When Nb4TiC4 (I4/m, tetragonal) is calculated with DFT (r2SCAN) (remark: the magnetic order is undecided), the magnetic moment per formula unit is 0.00 μB.